Formula, Space group, Functional, Volume of the unit cell (4 atoms) [Å³]
TiCo2Al, P4/mmm, PBEsol, 47.87